Simulation summary

formula; symmetry; method; vibrational free energy (50 K) [meV/atom]; vibrational free energy (100 K) [meV/atom]; vibrational free energy (200 K) [meV/atom]; vibrational free energy (298 K) [meV/atom]; vibrational free energy (600 K) [meV/atom]; vibrational free energy (1000 K) [meV/atom]
cobalt hexafluorosilicate; R-3, No. 148; r²SCAN+U; 69; 68; 59; 43; -41; -207
Ag2BaGe2; I4/mmm, No. 139; r2SCAN; 18; 11; -18; -58; -227; -511
Co3MnO8; R-3m, No. 166; r²SCAN+U+rVV10; 84; 83; 78; 67; 3; -136
C8H20Cu3N2O14P4; P-1; r²SCAN+rVV10; 191; 190; 185; 176; 126; 22
manganese sulfite; R-3, No. 148; r²SCAN+U; 75; 73; 63; 46; -40; -208
CdCsHoTe3; Cmcm, No. 63; r²SCAN+rVV10; 15; 5; -28; -74; -258; -562
Ba2ZnBiAs; P21/m; r²SCAN+rVV10; 16; 8; -24; -68; -246; -543
γ-tantalum oxynitride; -; r2SCAN; 71; 70; 60; 43; -43; -212
Zr3Al; Pm-3m; r2SCAN; 31; 28; 10; -18; -149; -382
LaTe3Y; Cmcm, No. 63; r²SCAN+rVV10; 18; 10; -19; -60; -231; -518
AsMnRb; P4/nmm, No. 129; r²SCAN+rVV10; 23; 18; -7; -42; -196; -459
GeO5SrTi; P21/c, No. 14; r2SCAN; 69; 67; 59; 42; -42; -210